Computed values

With rigid-ion Morse (force field), we obtain for ordered Sn0.25Si0.75O2 (space group Pmmm) a unit-cell volume (12 atoms) of 110.6 Å³.